First-principles data

BaAu3Ga2 in Cmcm
functional: r2SCAN
energy above hull: 0.0 meV/atom
cohesive energy: 3.59 eV/atom
states at Fermi level: 0.47 per eV per atom
unenhanced Sommerfeld coefficient: 6.60 mJ/(mol K²)
density: 10.9 g/cm³
formation energy with spin-orbit coupling: -0.605 eV/atom

orthorhombic Co13Ni3 in No. 38
functional: r2SCAN
energy above hull: 25 meV/atom
cohesive energy: 4.70 eV/atom
states at Fermi level: 0.73 per eV per atom
unenhanced Sommerfeld coefficient: 27.5 mJ/(mol K²)
density: 9.20 g/cm³

tetragonal Y5GaSi2 in No. 140
functional: r2SCAN
energy above hull: 23 meV/atom
cohesive energy: 4.80 eV/atom
states at Fermi level: 0.53 per eV per atom
unenhanced Sommerfeld coefficient: 9.92 mJ/(mol K²)
density: 4.75 g/cm³

Sr5Sn3F in I4/mcm
functional: r2SCAN
energy above hull: 0.0 meV/atom
cohesive energy: 3.54 eV/atom
states at Fermi level: 0.43 per eV per atom
unenhanced Sommerfeld coefficient: 9.18 mJ/(mol K²)
density: 4.56 g/cm³
formation energy with spin-orbit coupling: -1.359 eV/atom

TaNb2AlB8 in P6/mmm
functional: r2SCAN
energy above hull: 55 meV/atom
cohesive energy: 6.72 eV/atom
states at Fermi level: 0.25 per eV per atom
unenhanced Sommerfeld coefficient: 7.2 mJ/(mol K²)
density: 7.33 g/cm³
formation energy with spin-orbit coupling: -0.558 eV/atom

tetragonal Sc2FeSnC in No. 123
functional: r2SCAN
energy above hull: 60 meV/atom
cohesive energy: 5.29 eV/atom
states at Fermi level: 0.33 per eV per atom
unenhanced Sommerfeld coefficient: 3.90 mJ/(mol K²)
density: 5.56 g/cm³
formation energy with spin-orbit coupling: -0.569 eV/atom

monoclinic LaAg3Ga2 in No. 12
functional: r2SCAN
energy above hull: 81 meV/atom
cohesive energy: 3.37 eV/atom
states at Fermi level: 0.53 per eV per atom
unenhanced Sommerfeld coefficient: 7.56 mJ/(mol K²)
density: 8.05 g/cm³

tetragonal Ho3Al2 in No. 136
functional: r2SCAN
energy above hull: 14 meV/atom
states at Fermi level: 0.65 per eV per atom
unenhanced Sommerfeld coefficient: 7.70 mJ/(mol K²)
density: 7.23 g/cm³
net moment without 4f moments: 0.00 μB per formula unit
expt.: Ho3Al2 (phase not stated): density 7.232 g/cm³ (X-ray density)

monoclinic Yb2SnNbO6 in No. 12
functional: r2SCAN
energy above hull: 245 meV/atom
cohesive energy: 5.82 eV/atom
states at Fermi level: 1.06 per eV per atom
unenhanced Sommerfeld coefficient: 25.0 mJ/(mol K²)
density: 7.60 g/cm³
formation energy with spin-orbit coupling: -2.748 eV/atom

tetragonal CaY4Pt5 in No. 123
functional: r2SCAN
energy above hull: 52 meV/atom
cohesive energy: 5.92 eV/atom
states at Fermi level: 0.48 per eV per atom
unenhanced Sommerfeld coefficient: 11.2 mJ/(mol K²)
density: 10.76 g/cm³
formation energy with spin-orbit coupling: -1.184 eV/atom

hexagonal Ac2Mg6Si3 in No. 189
functional: r2SCAN
energy above hull: 0.0 meV/atom
cohesive energy: 3.22 eV/atom
states at Fermi level: 0.12 per eV per atom
unenhanced Sommerfeld coefficient: 3.2 mJ/(mol K²)
density: 4.26 g/cm³
formation energy with spin-orbit coupling: -0.367 eV/atom

orthorhombic Ni2Ir in No. 71
functional: r2SCAN
energy above hull: 33 meV/atom
cohesive energy: 5.46 eV/atom
states at Fermi level: 0.84 per eV per atom
unenhanced Sommerfeld coefficient: 5.94 mJ/(mol K²)
density: 14.28 g/cm³
formation energy with spin-orbit coupling: 0.007 eV/atom

tetragonal PdAgAl2 in No. 123
functional: r2SCAN
energy above hull: 84 meV/atom
cohesive energy: 3.98 eV/atom
states at Fermi level: 0.20 per eV per atom
unenhanced Sommerfeld coefficient: 1.88 mJ/(mol K²)
density: 7.42 g/cm³

monoclinic La4O2Se3 in No. 12
functional: r2SCAN
energy above hull: 85 meV/atom
cohesive energy: 6.03 eV/atom
states at Fermi level: 0.36 per eV per atom
unenhanced Sommerfeld coefficient: 7.65 mJ/(mol K²)
density: 6.34 g/cm³

tetragonal Y2IrPd3Ga4 in No. 115
functional: r2SCAN
energy above hull: 28 meV/atom
cohesive energy: 4.73 eV/atom
states at Fermi level: 0.56 per eV per atom
unenhanced Sommerfeld coefficient: 13.2 mJ/(mol K²)
density: 8.86 g/cm³
formation energy with spin-orbit coupling: -0.827 eV/atom

monoclinic MgAg2Zn2 in No. 12
functional: r2SCAN
energy above hull: 36 meV/atom
cohesive energy: 2.16 eV/atom
states at Fermi level: 0.24 per eV per atom
unenhanced Sommerfeld coefficient: 2.80 mJ/(mol K²)
density: 7.61 g/cm³

trigonal Ti10Sb6P in No. 162
functional: r2SCAN
energy above hull: 0.0 meV/atom
cohesive energy: 4.57 eV/atom
states at Fermi level: 0.59 per eV per atom
unenhanced Sommerfeld coefficient: 23.6 mJ/(mol K²)
density: 6.70 g/cm³
formation energy with spin-orbit coupling: -0.715 eV/atom

monoclinic BaPt2BiSb in No. 11
functional: r²SCAN+rVV10
energy above hull: 21 meV/atom
cohesive energy: 4.75 eV/atom
states at Fermi level: 0.53 per eV per atom
unenhanced Sommerfeld coefficient: 6.30 mJ/(mol K²)
density: 11.37 g/cm³
formation energy with spin-orbit coupling: -0.728 eV/atom

monoclinic Ba8IrPdAu2 in No. 10
functional: r2SCAN
energy above hull: 0.0 meV/atom
cohesive energy: 3.34 eV/atom
states at Fermi level: 0.48 per eV per atom
unenhanced Sommerfeld coefficient: 13.4 mJ/(mol K²)
density: 5.40 g/cm³
formation energy with spin-orbit coupling: -0.456 eV/atom

monoclinic In4GaSn4 in No. 10
functional: r2SCAN
energy above hull: 83 meV/atom
cohesive energy: 2.75 eV/atom
states at Fermi level: 0.51 per eV per atom
unenhanced Sommerfeld coefficient: 10.71 mJ/(mol K²)
density: 7.09 g/cm³
formation energy with spin-orbit coupling: 0.081 eV/atom

tetragonal YSc3Ir4 in No. 123
functional: r2SCAN
energy above hull: 39 meV/atom
cohesive energy: 6.61 eV/atom
states at Fermi level: 0.29 per eV per atom
unenhanced Sommerfeld coefficient: 5.52 mJ/(mol K²)
density: 11.83 g/cm³
formation energy with spin-orbit coupling: -0.997 eV/atom

tetragonal SrNb5O8 in No. 83
functional: r2SCAN
energy above hull: 3 meV/atom
cohesive energy: 6.74 eV/atom
states at Fermi level: 0.13 per eV per atom
unenhanced Sommerfeld coefficient: 4.2 mJ/(mol K²)
density: 6.39 g/cm³

La5Al2Sn in I4/mcm
functional: r2SCAN
energy above hull: 5 meV/atom
cohesive energy: 4.28 eV/atom
states at Fermi level: 0.75 per eV per atom
unenhanced Sommerfeld coefficient: 14.24 mJ/(mol K²)
density: 5.63 g/cm³
formation energy with spin-orbit coupling: -0.516 eV/atom

hexagonal Ti6Sn2P in No. 189
functional: r2SCAN
energy above hull: 0.0 meV/atom
cohesive energy: 4.89 eV/atom
states at Fermi level: 0.66 per eV per atom
unenhanced Sommerfeld coefficient: 14.04 mJ/(mol K²)
density: 5.87 g/cm³
formation energy with spin-orbit coupling: -0.671 eV/atom

tetragonal TaCu2Zn in No. 123
functional: r2SCAN
energy above hull: 74 meV/atom
cohesive energy: 4.31 eV/atom
states at Fermi level: 0.62 per eV per atom
unenhanced Sommerfeld coefficient: 5.84 mJ/(mol K²)
density: 11.38 g/cm³
formation energy with spin-orbit coupling: -0.002 eV/atom

monoclinic Rh2PtZn in No. 8
functional: r2SCAN
energy above hull: 70 meV/atom
cohesive energy: 4.75 eV/atom
states at Fermi level: 0.82 per eV per atom
unenhanced Sommerfeld coefficient: 7.72 mJ/(mol K²)
density: 13.79 g/cm³
formation energy with spin-orbit coupling: -0.242 eV/atom

hexagonal SrPt6B2 in No. 191
functional: r2SCAN
energy above hull: 0.0 meV/atom
cohesive energy: 5.98 eV/atom
states at Fermi level: 0.28 per eV per atom
unenhanced Sommerfeld coefficient: 5.94 mJ/(mol K²)
density: 14.07 g/cm³
formation energy with spin-orbit coupling: -0.573 eV/atom

rhombohedral Pb2ZnNiO6 in No. 146
functional: r²SCAN+U
energy above hull: 9 meV/atom
states at Fermi level: 0.007 per eV per atom
unenhanced Sommerfeld coefficient: 0.17 mJ/(mol K²)
density: 8.75 g/cm³
formation energy with spin-orbit coupling: -1.177 eV/atom

MgAu4Zn2Al in R-3m
functional: r2SCAN
energy above hull: 27 meV/atom
cohesive energy: 3.10 eV/atom
states at Fermi level: 0.24 per eV per atom
unenhanced Sommerfeld coefficient: 4.48 mJ/(mol K²)
density: 12.47 g/cm³
formation energy with spin-orbit coupling: -0.367 eV/atom

Hf2N in R-3m
functional: r2SCAN
energy above hull: 99 meV/atom
cohesive energy: 7.10 eV/atom
states at Fermi level: 0.44 per eV per atom
unenhanced Sommerfeld coefficient: 3.15 mJ/(mol K²)
density: 13.26 g/cm³
formation energy with spin-orbit coupling: -1.264 eV/atom

YCu2GeSi in I4mm
functional: r2SCAN
energy above hull: 0.0 meV/atom
cohesive energy: 4.68 eV/atom
states at Fermi level: 0.23 per eV per atom
unenhanced Sommerfeld coefficient: 2.65 mJ/(mol K²)
density: 6.53 g/cm³

monoclinic Au3Zn2In2 in No. 12
functional: r2SCAN
energy above hull: 72 meV/atom
cohesive energy: 2.77 eV/atom
states at Fermi level: 0.29 per eV per atom
unenhanced Sommerfeld coefficient: 4.83 mJ/(mol K²)
density: 11.77 g/cm³
formation energy with spin-orbit coupling: -0.204 eV/atom